Calculated properties

When a Ti interstitial (Ti_i) in SnTiO4 [Cm] is calculated with r²SCAN with HSE06 band edges (remark: further charges may be stable), the emission FWHM at 300 K for hole capture in charge state +3 is 0.65 eV.
When In replacing Y (InY) in bixbyite yttrium oxide (Wyck. 8a, frac. coords. 0 0 0) is calculated with r²SCAN with HSE06 band edges, the emission FWHM at 300 K for hole capture in charge state -2 is 0.69 eV.
When Al replacing Ge (AlGe) in lutetium pyrogermanate [P-1] (Wyckoff site 2i, x = 0.3, y = 0.33, z = 0.73) is calculated with r²SCAN with HSE06 band edges (remark: further charges may be stable), the free-to-bound emission linewidth at 300 K (electron capture in charge state 0) is 0.68 eV.
When Se on Zn's site in Mg3ZnSe4 [P-43m] is calculated with r²SCAN+rVV10 with HSE06 band edges, the emission FWHM at 300 K for hole capture in charge state -1 is 0.56 eV.
We ran r²SCAN with HSE06 band edges on Mg on Ca's site in CaMgP2O7 [P-1] and found that its free-to-bound emission linewidth at 300 K (electron capture in charge state +1) is 0.89 eV.
When Nb replacing W (NbW) in double perovskite calcium magnesium tungstate is calculated with r²SCAN with HSE06 band edges, the free-to-bound emission linewidth at 300 K (electron capture in charge state 0) is 0.63 eV.
We ran r²SCAN with HSE06 band edges on Al on Si's site in Mg2SiO4 [Cmc21] (remark: further charges may be stable) and found that its free-to-bound emission linewidth at 300 K (electron capture in charge state 0) is 0.81 eV.
When Sb replacing Te (SbTe) in B1 barium telluride is calculated with r²SCAN+rVV10 with HSE06 band edges, the free-to-bound emission linewidth at 300 K (electron capture in charge state 0) is 0.29 eV.
We ran r²SCAN with HSE06 band edges on a Ti-on-As antisite (TiAs) in titanium pyroarsenate [C2/c] and found that its free-to-bound emission linewidth at 300 K (electron capture in charge state 0) is 0.73 eV.
When Ni replacing Sc (NiSc) in BiScB2O6 [R-3] is calculated with r²SCAN with HSE06 band edges, the free-to-bound emission linewidth at 300 K (electron capture in charge state 0) is 0.69 eV.
When Nb replacing Zr (NbZr) in ZrSr2O4 [Pbam] is calculated with r²SCAN with HSE06 band edges, the emission FWHM at 300 K for hole capture in charge state 0 is 0.72 eV.
We ran r²SCAN with HSE06 band edges on N replacing O (NO) in ScLi2IO6 [R3] (crystallographic site 9b, atomic coordinates (0.01, 0.38, 0.45)) and found that its emission FWHM at 300 K for hole capture in charge state -1 is 0.70 eV.
We ran r²SCAN with HSE06 band edges on Br replacing S (BrS) in Ca2P2S6 [P2_1/c] (crystallographic site 4e, x/a = 0.38, y/b = 0.01, z/c = 0.76) and found that its emission FWHM at 300 K for hole capture in charge state 0 is 0.54 eV.
When C replacing N (CN) in Al3YN4 [Cm] (Wyck. 2a, frac. coords. 0.57 0 0.27) is calculated with HSE, the emission FWHM at 300 K for hole capture in charge state -1 is 0.50 eV.
When a N-on-Al antisite (NAl) in ordered Sc0.125Al0.875N [Cm] (Wyck. 2a, frac. coords. 0.51 0 0.01) is calculated with HSE, the emission FWHM at 300 K for hole capture in charge state -1 is 0.75 eV.
When a Rb-on-Sm antisite (RbSm) in SmRbO2 [R-3m] is calculated with r²SCAN with HSE06 band edges (remark: further charges may be stable), the free-to-bound emission linewidth at 300 K (electron capture in charge state -1) is 0.57 eV.